Compound; Symmetry; Functional; Result
Au6Pd5Sc; Immm, No. 71; r²SCAN; ρλ figure of merit along the worst transport axis 13.4 ×10⁻¹⁶ Ω m²
Ir7Ni3; C2/m, No. 12; r²SCAN; "ρλ figure of merit along the worst transport axis 11.0 ×10⁻¹⁶ Ω m²; charge-current spin polarization Pj -13 %"
Y8As3Se4; C2/m, No. 12; r²SCAN+rVV10; ρλ figure of merit along the worst transport axis 33.5 ×10⁻¹⁶ Ω m²
GaZnAg2Mg; P3m1, No. 156; r²SCAN; ρλ figure of merit along the worst transport axis 13.2 ×10⁻¹⁶ Ω m²
Al3Ag2NiZr2Hf; Amm2, No. 38; r²SCAN; ρλ figure of merit along the worst transport axis 54.7 ×10⁻¹⁶ Ω m²
Ca2MnIr2; Immm; r²SCAN; "ρλ figure of merit along the worst transport axis 37.9 ×10⁻¹⁶ Ω m²; charge-current spin polarization Pj 8 %"
CuTiSi; Pnma, No. 62; r²SCAN; ρλ figure of merit along the worst transport axis 23.8 ×10⁻¹⁶ Ω m²
W2Ir5Pd; Amm2; r²SCAN; ρλ figure of merit along the worst transport axis 15.9 ×10⁻¹⁶ Ω m²
tetragonal PdO; P42/mmc, No. 131; r²SCAN; ρλ figure of merit along the worst transport axis 88.3 ×10⁻¹⁶ Ω m²
Sn3CuY3; C2/m, No. 12; r²SCAN; ρλ figure of merit along the worst transport axis 59.5 ×10⁻¹⁶ Ω m²
Ta6Mo5Fe; Immm; r²SCAN; ρλ figure of merit along the worst transport axis 13.9 ×10⁻¹⁶ Ω m²
ZrCo5Ga7; Imm2; r²SCAN; "ρλ figure of merit along the worst transport axis 29.8 ×10⁻¹⁶ Ω m²; charge-current spin polarization Pj 47 %"
Ba2ScMg3Sn4; P-4m2; r²SCAN; ρλ figure of merit along the worst transport axis 103 ×10⁻¹⁶ Ω m²
Sn4Co; Ccce, No. 68; r²SCAN; ρλ figure of merit along the worst transport axis 22.4 ×10⁻¹⁶ Ω m²
InHf4MgN2; P-6m2, No. 187; r²SCAN; ρλ figure of merit along the worst transport axis 23.6 ×10⁻¹⁶ Ω m²
RuSb; Pnma, No. 62; r²SCAN; ρλ figure of merit along the worst transport axis 16.0 ×10⁻¹⁶ Ω m²
CrTi8Sb2; Immm, No. 71; r²SCAN; ρλ figure of merit along the worst transport axis 38.4 ×10⁻¹⁶ Ω m²
IrCo5Mn6; Immm, No. 71; r²SCAN; "ρλ figure of merit along the worst transport axis 12.3 ×10⁻¹⁶ Ω m²; charge-current spin polarization Pj 68 %"
Ba2RuPtP; P4/nmm; r²SCAN+rVV10; ρλ figure of merit along the worst transport axis 119 ×10⁻¹⁶ Ω m²
W4VNb3; P4/mmm, No. 123; r²SCAN; ρλ figure of merit along the worst transport axis 9.20 ×10⁻¹⁶ Ω m²
Zr2MnAl3; P63/mmc; r²SCAN; ρλ figure of merit along the worst transport axis 49.5 ×10⁻¹⁶ Ω m²
CrMn2Tl3Se6; C2/m, No. 12; r²SCAN; "ρλ figure of merit along the worst transport axis 53.6 ×10⁻¹⁶ Ω m²; charge-current spin polarization Pj 64 %"
CuNb2; P4/nmm, No. 129; r²SCAN; ρλ figure of merit along the worst transport axis 14.8 ×10⁻¹⁶ Ω m²
AlTi4Ge7; I-4m2, No. 119; r²SCAN; ρλ figure of merit along the worst transport axis 96.6 ×10⁻¹⁶ Ω m²